Computed values

[r²SCAN+rVV10] rhombohedral GeTe(11-20) on top of tetragonal TlInTe2(110): ideal work of separation = 0.362 J/m2, shortest interatomic distance across the interface = 3.05 Å, interface dipole Δ = 0.665 eV
[HSE06] trigonal CsLiGeF6 in P312, biaxially strained by +3% in the (0001) plane, cell otherwise fixed: lowest ω_opt(Γ) (< 0 if imaginary) = 40.75 cm⁻¹